According to r2SCAN + spin-orbit coupling, p-type carriers in tetragonal MgZn₂WN₄ in I-42m has a 300 K Seebeck coefficient when doped to 1e+18 carriers per cubic centimeter of 525 μV K⁻¹, a 300 K Seebeck coefficient when doped to 1e+19 carriers per cubic centimeter of 332 μV K⁻¹, a 300 K Seebeck coefficient when doped to 1e+20 carriers per cubic centimeter of 183 μV K⁻¹ and a 300 K Seebeck coefficient when doped to 1e+21 carriers per cubic centimeter of 107 μV K⁻¹.
According to r2SCAN, monoclinic Cu₂HgGeTeS₃ in Cm has an average atomic basin volume of copper from Bader analysis of 14.6 Å³, an average atomic basin volume of mercury from Bader analysis of 25.1 Å³, an average atomic basin volume of germanium from Bader analysis of 15.4 Å³, an average atomic basin volume of tellurium from Bader analysis of 32.8 Å³ and an average atomic basin volume of sulfur from Bader analysis of 24.3 Å³.
According to r2SCAN, orthorhombic ordered Mg₀.₅Zn₀.₅Ga₇ in Cmmm has an ω_p of 8.99 eV, an RMS Fermi velocity of 12.6 ×10⁵ m/s, a ρλ of 8.23 ×10⁻¹⁶ Ω m², an ω_p,min of 8.42 eV, an ω_p,max of 9.46 eV and a product of resistivity and electron mean free path along the most favourable axis of 7.48 ×10⁻¹⁶ Ω m².
According to r2SCAN with HSE06 band edges, a substitutional carbon impurity at the nitrogen site (CN) in monoclinic ordered Ga₀.₇₅Al₀.₂₅N in Pm (1a position with (x, y, z) = (0.88, 0, 0.67)) has a (+/0) donor level above the valence band of 0.66 eV, a (+/0) donor level below the conduction band of 3.06 eV, a (0/-) acceptor level above the valence band of 1.24 eV and a (0/-) acceptor level below the conduction band of 2.47 eV.
At the r2SCAN+rVV10 level, monoclinic Sr₆(O₂)₇ in C2/m shows a magnetization M of 0.00 μB per atom.
According to r2SCAN+rVV10, Ba8H2As4O in I4/mmm has an in-plane (ab) hole effective mass of 0.38 m_e and a hole effective mass along c of 3.1 m_e.
At the r2SCAN + spin-orbit coupling level, p-type carriers in monoclinic YAl₃O₆ in C2/c shows a 300 K Seebeck coefficient when doped to 1e+18 carriers per cubic centimeter of 670 μV K⁻¹, a 300 K Seebeck coefficient when doped to 1e+19 carriers per cubic centimeter of 472 μV K⁻¹, a 300 K Seebeck coefficient when doped to 1e+20 carriers per cubic centimeter of 275 μV K⁻¹ and a 300 K Seebeck coefficient when doped to 1e+21 carriers per cubic centimeter of 97 μV K⁻¹.
At the r2SCAN+U+rVV10 level, Na4CoBr6 in Cc shows a Co 3d electron count per atom (filled states) of 7.3, an occupied Co 3d band centre relative to the VBM of -2.94 eV, a Br 4p electron count per atom (filled states) of 5.7 and an occupied Br 4p band centre relative to the VBM of -1.14 eV.
At the r2SCAN + spin-orbit coupling level, monoclinic Bi₂Te₂S in P2₁/m (remark: The undoped crystal's own electrons and holes change the coefficient by 10 μV/K or more up to 10¹⁹ per cm³ at 300 K, up to 10²⁰ at 600 K and up to 10²¹ at 900 K, and the second set's often at heavier doping and lower temperature too. Those values, of which some even have their sign reversed, hang on the gap, and on giving electrons and holes the same relaxation time. r2SCAN usually makes a gap too narrow. HSE06 gives these bands a gap of 0.18 eV) shows an intrinsic S(300 K) along the σ_max axis of -238 μV K⁻¹, an intrinsic S(600 K) along the σ_max axis of -225 μV K⁻¹, an intrinsic S(900 K) along the σ_max axis of -206 μV K⁻¹, an undoped Seebeck coefficient along the second-best conducting direction at 300 K of -30 μV K⁻¹, an undoped Seebeck coefficient along the second-best conducting direction at 600 K of 38 μV K⁻¹ and an undoped Seebeck coefficient along the second-best conducting direction at 900 K of 56 μV K⁻¹.
At the r2SCAN+rVV10 with HSE06 band edges level, I4/mmm Ca4P2O(001) on I4/mmm Sr4P2O(001) shows a ΔE_v (film relative to the substrate) of 0.397 eV and a ΔE_c (film relative to the substrate) of 0.528 eV.
According to r2SCAN, tetragonal HfTi₂GaC in P4/mmm has a volume scaling exponent of the magnetic moment of 5.04 and a B of 155 GPa.
According to r2SCAN+rVV10, tetragonal La₈Bi₅Te in I-4 has an ω_p of 1.53 eV, an RMS Fermi velocity of 1.75 ×10⁵ m/s, a ρλ of 41.2 ×10⁻¹⁶ Ω m², an ω_p,min of 1.49 eV, an ω_p,max of 1.54 eV and a product of resistivity and electron mean free path along the most favourable axis of 40.1 ×10⁻¹⁶ Ω m².
At the PET-OMAD-S+D3(BJ) (machine-learned potential) level, HfTeH2 in R-3m shows an average volume per atom of 13.1 Å^3/atom.
At the PBEsol level, a neutral sulfur monovacancy (VS) (next to 2 Cd and 4 Mg) in orthorhombic ordered Mg₀.₅Cd₀.₅S₀.₇₅Te₀.₂₅ in Cmmm (32-site supercell, all Δμ = 0 relative to the elemental phases) shows an E_form of 2.61 eV.
According to r2SCAN, rhombohedral Mg₈Ag₆Zn in R-3 has an unscreened Drude plasma frequency ħω_p of 6.26 eV, a smallest eigenvalue of the unscreened plasma frequency tensor of 6.07 eV, a lowest plasmon energy of 8.68 eV, a plasmonic figure of merit −ε′/ε″ at 633 nm of 1.3, a total solar absorptance of an opaque surface of 23 % and a T_vis of a 10 nm film of 33 %.
According to r2SCAN+U, orthorhombic Cs₂MnP₂O₇ in Pnma has a stiffness coefficient c44 of 13.7 GPa, a stiffness coefficient c55 of 12.6 GPa and a stiffness coefficient c66 of 10.4 GPa.